DFT results

Formula  Symmetry  Method  Result
AgBC4N4  P-43m  r²SCAN  C11 38.8 GPa; C12 35.6 GPa; C44 4.8 GPa
Hf5Sn3Ge  P63/mcm  r²SCAN  N(E_F) with SOC 0.42 per eV per atom